Formula  Symmetry  Case  Method  Lowest Γ-point phonon frequency excluding acoustic modes (imaginary reported as negative) [cm⁻¹]
orthorhombic Sc3GeSe2  #71  under uniaxial strain of -3% in the [100] direction  DFT (PBEsol)  101.5
tetragonal Au3Zr2  #129  -  hybrid DFT (HSE06)  45.23
monoclinic In3SbS3  #8  -  DFT (r2SCAN)  24.95
tetragonal Hg2GeTe4  #121  -  hybrid DFT (HSE06)  34.44